| formula | space group | functional | remark | result |
|---|---|---|---|---|
| La2SbBi | R-3m | PET-OMat-S (machine-learned potential) | - | cell volume (hexagonal axes) 432.4 Å³; number of formula units Z 3 |
| DyV2Fe10 | Immm | DFT (PBE) | - | conventional cell volume 334.4 Å³; number of atoms in the cell 26; volume per atom 12.86 Å³ |
| In₂Sr₃O₅Se | P4/mmm | HSE06 hybrid DFT | - | cell volume (Z = 1) 191.6 Å³ |
| copper oxide CuO | P4₂/mmc | DFT (PBE) | - | volume of the conventional unit cell 44.98 Å³; number of atoms in the cell 4 |
| CuAu-ordered Ga2AsP | P-4m2 | r2SCAN+rVV10 | - | volume of the conventional unit cell 85.00 Å³; number of atoms in the cell 4; volume per atom 21.25 Å³ |
| In₂SeS | R3m | r2SCAN+D3(BJ) | - | cell volume V (hexagonal axes) 335.7 Å³; number of formula units Z 3 |
| TiRuAl4 | Cmmm | HSE06 hybrid DFT | - | volume of the unit cell 217.8 Å³; number of atoms in the cell 12; volume per atom 18.15 Å³ |
| silver aluminum oxide AgAlO₂ | I4̄2d | DFT (PBEsol) | - | volume of the unit cell (Z = 4) 200.5 Å³ |
| sodium strontium osmium sulfide NaSr₂OsS₆ | Fm3̄m | MACE-MPA-0 (machine-learned potential) | - | volume of the conventional unit cell 955.1 Å³; number of formula units Z 4 |
| CdHgSeTe | R3m | SevenNet-0 (machine-learned potential) | - | cell volume (hexagonal axes, 24 atoms) 804.4 Å³; volume per atom 33.52 Å³ |
| titanium zirconium boride TiZrB₄ | P6/mmm | r2SCAN meta-GGA | - | conventional cell volume 56.45 Å³; number of formula units Z 1 |
| potassium vanadium selenide KVSe₂ | R3m | PET-OMat-S (machine-learned potential) | - | conventional cell volume (hexagonal axes) 289.0 Å³; number of atoms in the cell 12; volume per atom 24.08 Å³ |
| barium silver copper arsenide BaAgCuAs₂ | I4̄m2 | r2SCAN meta-GGA | - | volume of the unit cell 219.8 Å³; number of formula units Z 2 |
| silver oxide Ag₂O₃ | Fdd2 | r2SCAN+rVV10 | - | unit cell volume (40 atoms) 489.6 Å³ |
| rubidium chloride Rb₄Cl | R3̄m | rev-vdW-DF2 | - | conventional cell volume (hexagonal axes, 15 atoms) 972.4 Å³ |
| scandium tin nitride Sc₂Sn₃N₄ | R3̄m | r2SCAN+rVV10 | - | conventional cell volume (hexagonal axes) 411.5 Å³; number of atoms in the cell 27 |
| orthorhombic InAgS₂ | - | r2SCAN meta-GGA | - | unit cell volume (Z = 4) 394.4 Å³ |
| PICl₄ | Pbcm | HSE06+D3 | - | conventional cell volume 742.8 Å³; number of formula units Z 4; volume per atom 30.95 Å³ |
| HfTaWSn intermetallic | Cmcm | DFT (PBEsol) | - | volume of the conventional unit cell 303.2 Å³; number of atoms in the cell 16 |
| tantalum vanadium molybdenum phosphide TaVMo₂P₄ | Pmm2 | r2SCAN meta-GGA | - | cell volume V 116.0 Å³; number of formula units Z 1 |
| AgCu2GeF8 | P-1 | r2SCAN meta-GGA | - | unit cell volume 154.7 Å³; number of formula units Z 1; volume per atom 12.89 Å³ |
| perovskite ZrBaS₃ | Pnma | r2SCAN+rVV10 | - | unit-cell volume (20 atoms) 497.2 Å³ |
| IrRbKCsH₆ | F4̄3m | B1WC | - | unit cell volume 647.6 Å³; number of formula units Z 4 |
| MgCdRh8Zn4Si2 | I4/mmm | HSE06 hybrid DFT | - | unit cell volume (32 atoms) 433.7 Å³; volume per atom 13.55 Å³ |
| LuRhPt intermetallic | Imma | r2SCAN meta-GGA | - | unit cell volume (12 atoms) 210.3 Å³; volume per atom 17.53 Å³ |
| Nb₅Si₂P | I4/mcm | r2SCAN meta-GGA | - | unit cell volume (Z = 4) 506.2 Å³ |
| ZnLiPSe₄ | I4̄ | r2SCAN meta-GGA | - | cell volume V (14 atoms) 348.7 Å³; volume per atom 24.91 Å³ |
| lanthanum iridium silicide LaIr₂Si₂ | Fmmm | DFT (PBEsol) | doubtful: it relaxed to a cell whose proportions differ from the given one's by over 8% | volume of the conventional unit cell (20 atoms) 344.9 Å³; volume per atom 17.24 Å³ |
| In₄SiS₃ | P2/c | DFT (PBEsol) | - | unit cell volume (16 atoms) 343.4 Å³ |
| Mg4CdHgAs4 | Pm | DFT (PBEsol) | - | unit cell volume 214.3 Å³; number of atoms in the cell 10; volume per atom 21.43 Å³ |
| sodium lead scandium chloride NaPbScCl₆ | P3̄1c | r2SCAN+rVV10 | - | unit cell volume 480.4 Å³; number of formula units Z 2 |
| WMo₃ intermetallic | R3̄m | DFT (PBE) | - | unit-cell volume (hexagonal axes, 12 atoms) 189.9 Å³; volume per atom 15.83 Å³ |